Simulation summary

Task: estimate the DFT (r2SCAN) result for PbGeSeO6 (space group P312).
Answer: directional harmonic mean hole mass ⟨1/m_h*⟩⁻¹ 0.603 m₀, arithmetic mean of the Voigt and Reuss shear moduli 58.02 GPa, E_VRH 150.8 GPa, elastic stiffness constant C11 271.2 GPa and elastic stiffness constant C12 115.2 GPa

Task: estimate the DFT (r2SCAN) result for AlTeI (space group Pnnm).
Answer: net magnetization 0.0 μB/atom

Task: estimate the r2SCAN+SOC result for electrons in bismuth sulfide (Bi2S3) (space group R-3m) (remark: The undoped crystal's own electrons and holes change the coefficient by 10 μV/K or more up to 10¹⁸ per cm³ at 600 K and up to 10¹⁹ at 900 K, and the second set's often at heavier doping and lower temperature too. Those values hang on the gap, and on giving electrons and holes the same relaxation time. r2SCAN usually makes a gap too narrow. HSE06 gives these bands a gap of 0.61 eV).
Answer: maximum power factor per unit relaxation time (PF/τ) at 300 K 2.8 ×10¹⁰ W/(m K² s), maximum power factor per unit relaxation time (PF/τ) at 600 K 8.3 ×10¹⁰ W/(m K² s) and maximum power factor per unit relaxation time (PF/τ) at 900 K 13 ×10¹⁰ W/(m K² s)

Task: estimate the DFT (r2SCAN) result for CaMnOS (space group P63mc).
Answer: m_e* (DOS) 3.8 m₀, N_C (300 K) 1.9e+20 cm⁻³, ΔE to next CB (same spin) 0.00 eV, effective mass (holes) 7.5 m₀, density of states effective mass of holes 11 m₀ and effective density of states in the valence band at 300 K 8.7e+20 cm⁻³

Task: estimate the DFT (r2SCAN) result for Ruddlesden–Popper NaSmTiO4 (space group P4/nmm).
Answer: ω_LO,max 908 cm^-1

Q: What does DFT (r2SCAN) give for ScMgZn2 (space group Cmcm)?
A: The theoretical band gap is 0.0 eV.

Task: estimate the r2SCAN+rVV10 result for P-3m1 MgI2(0001) on R-3m KPrS2(0001).
Answer: ideal work of separation 0.173 J/m², d_min (film–substrate) 3.67 Å and interface dipole Δ 0.365 eV

Q: What does DFT (r2SCAN) give for La2Au3InGa4 (space group P-4m2)?
A: The interband part of Im ε(ω) at a photon energy of 3 eV is 13 and the interband part of Im ε(ω) at a photon energy of 5 eV is 7.0.

Task: estimate the DFT (r2SCAN) result for Ga3Al5N7P (space group P3m1).
Answer: atomic volume 12 Å3/atom

Q: What does DFT (r2SCAN) give for RuSn2 (space group I4/mcm)?
A: The λ is 0.49, the Σλ_ν/λ for the three lowest phonon branches (ν = 1–3) is 43 %, the critical temperature for superconductivity is 0.72 K, the T_c^aniso is 0.87 K, the critical temperature T_c estimated with McMillan's equation is 0.83 K and the T_c^AD is 0.84 K.

Q: What does DFT (r2SCAN) give for ordered BaMg0.75Zn0.25Ge (space group I-42m)?
A: The density of electronic states g(E) within roughly 0.4 eV on either side of the Fermi level is 0.124 states/eV per atom, the Γ-point frequency of the computational cell's topmost phonon branch is 262.7 cm^-1 and the energy relative to the composition-weighted average of BaMgGe and BaZnGe in their P4/nmm forms is 7.597 meV per atom.

Task: estimate the HSE06+SOC result for Li4Ba3Sb4 (space group Immm).
Answer: Seebeck tensor component S_cc at 300 K without doping 246 uV/K, Seebeck tensor component S_cc at 600 K without doping 315 uV/K and Seebeck tensor component S_cc at 900 K without doping 292 uV/K